We ran r2SCAN on K2PtF8 [C2/m] and found that its conduction-band density-of-states effective mass is 29 m_0, its electron effective density of states (Nc) at 300 K is 3.8e+21 cm^-3, its separation between the lowest conduction band and the next one of the same spin is 2.01 eV, its valence-band hole effective mass is 48 m_0, its DOS effective mass m*_DOS (holes) is 21 m_0 and its 300 K effective density of valence-band states N_V is 2.5e+21 cm^-3.

We ran r2SCAN+rVV10 on monolayer SnO on Pt(110) (remark: the sheet didn't stay whole) and found that its ideal work of separation (unrelaxed) is 3.01 J/m^2, its interfacial spacing is 1.94 Å, its WF of the contact is 5.49 eV and its vacuum level shift on adding the 2D layer is -0.827 eV.

When V4GaPN2 [P-6m2] is calculated with r2SCAN, the modulus of rigidity is 114 GPa, the Young's modulus of elasticity is 284 GPa, the Poisson's ratio ν is 0.25, the density is 6.09 g/cc, the hydrostatic bulk modulus is 187 GPa and the universal anisotropy index A^U is 0.20.

We ran r2SCAN on intermetallic LaAg₇Zn₅ [#44] and found that its single-crystal elastic constant C11 is 149 GPa, its single-crystal elastic constant C12 is 66.9 GPa, its single-crystal elastic constant C13 is 61.7 GPa, its single-crystal elastic constant C22 is 145 GPa, its single-crystal elastic constant C23 is 66.8 GPa and its single-crystal elastic constant C33 is 155 GPa.

When Rb₃PmSb₂Te₆ [#12] is calculated with r2SCAN+rVV10 shifted to the HSE06 gap (remark: 4f levels left out), the calculated E_onset − E_g is 0.12 eV, the direct optical absorption onset E_onset at 10 μm⁻¹ is 2.13 eV and the limiting efficiency of a 0.5-micrometre-thick solar cell based on the direct absorption spectrum is 19.9 %.

When Ba2SrB18 [P4/mmm] is calculated with r2SCAN, the modulus of rigidity is 132 GPa, the Young's modulus of elasticity is 307 GPa, the Poisson's ratio ν is 0.16, the density is 4.04 g/cc, the hydrostatic bulk modulus is 151 GPa and the universal anisotropy index A^U is 0.51.

When KMg2FeAlSi3O12 [P1] is calculated with r2SCAN+U, the minimum Si–O interatomic distance is 1.61 Å, the minimum Al–O interatomic distance is 1.72 Å, the minimum Fe–O interatomic distance is 1.78 Å, the minimum Mg–O interatomic distance is 2.03 Å and the minimum K–O interatomic distance is 2.71 Å.

We ran r2SCAN on intermetallic Zn₂InGa₆ [#12] and found that its atomic volume is 18.9 Å³/atom.